First-principles data

* ScAu3O6 in P-1, temp. 300 K: r2SCAN frequency ω at which the normalized cumulative κL reaches 50% 59 cm⁻¹, frequency ω at which the normalized cumulative κL reaches 90% 152 cm⁻¹